Simulation summary

Task: estimate the DFT (r2SCAN) result for intermetallic MnIr₂Al₄ [R3̄m, rhombohedral].
Answer: net magnetic moment 3.38 μB per formula unit

Task: estimate the hybrid DFT (HSE06) result for Li₂Ni₂TeO₆ [Cm, monoclinic].
Answer: net magnetic moment 0.00 μB/formula unit

Task: estimate the DFT-PBE result for Ba₂SiO₄ [Cmc2₁, orthorhombic].
Answer: magnetic moment 0.00 μB/formula unit

Task: estimate the DFT (r2SCAN) result for GeTaO₄ [Pmmn, orthorhombic].
Answer: net moment per formula unit 0.00 μB

Q: What does DFT (r2SCAN) give for Eu(CO₃)F [C2, monoclinic]?
A: The magnetic moment is 6.0 μB/formula unit.

Task: estimate the hybrid DFT (HSE06) result for CsLi2YF6 [Fm-3m].
Answer: net moment per formula unit 0.00 μB

Task: estimate the vdW-DF-cx result for Al2O2ClF [P21/m].
Answer: total magnetic moment 0.00 μB per formula unit

Q: What does WC give for manganese mercury selenide (MnHgSe₂) [R3̄m, rhombohedral]?
A: The total spin moment is 2.63 μB per formula unit.